First-principles data

Within HSE06, a neutral Sr vacancy in SrLaSi4 (I-4m2) (30-atom cell, from the pure elements) (remark: doubtful: it includes the strain energy of another functional's geometry) is found to have a formation energy of 3.06 eV.